Simulation summary

Co3Pt5 (Cmmm, #65), (221) surface plane, terminated by Co3Pt5 over Co3Pt5
functional: r2SCAN
vertical relaxation of surface platinum (negative towards the centre of the slab): -0.01 angstrom
vertical relaxation of surface cobalt (negative towards the centre of the slab): -0.08 angstrom